BaPdCuSi (R3m) by r²SCAN → unit cell volume (hexagonal axes) 266.3 Å³, number of atoms in the cell 12
MgOsO3 (R-3) by GGA-PBE → unit cell volume (hexagonal axes) 321.0 Å³, number of atoms in the cell 30
GeSe (Pm) by optB86b-vdW → unit cell volume 93.60 Å³, number of formula units Z 2
Ga4AsN3 (P-43m) by PET-OMAD-S (machine-learned potential) → unit cell volume (8 atoms) 110.7 Å³, volume per atom 13.84 Å³
LaRh2Zn3 (P6/mmm) by r²SCAN → unit cell volume 104.6 Å³, number of atoms in the cell 6, volume per atom 17.44 Å³
TiMo7 (P4/mmm) by N12 → unit cell volume 123.3 Å³, number of formula units Z 1
Al3NO7 (R3m) by HSE → unit cell volume (hexagonal axes, 33 atoms) 339.5 Å³
Cu2ZrGeS4 (Pm) by r²SCAN → unit cell volume (Z = 1) 148.7 Å³
K2Cd(N3)4 (I-42m) by r²SCAN → unit cell volume (Z = 2) 899.1 Å³
HfTi3N4 (Pmmm) by PET-OMAD-S (machine-learned potential) → unit cell volume (8 atoms) 79.11 Å³
KYbP3O9 (P-6c2) by r²SCAN → unit cell volume (28 atoms) 423.6 Å³
B2 ScIr (Pm-3m) by GGA-PBEsol → unit cell volume 32.51 Å³, number of atoms in the cell 2
Sc4RhCu2Al (R-3m) by r²SCAN → unit cell volume (hexagonal axes, Z = 3) 422.6 Å³
Fe4Ni (R-3m) by GGA-PBEsol (remark: doubtful) → unit cell volume (hexagonal axes, Z = 3) 152.7 Å³, volume per atom 10.18 Å³
Zn2AsBr (P3m1) by PBE+D3(BJ) → unit cell volume (12 atoms) 304.5 Å³
ScGa2Al3N6 (Cm) by GGA-PBEsol → unit cell volume (24 atoms) 271.5 Å³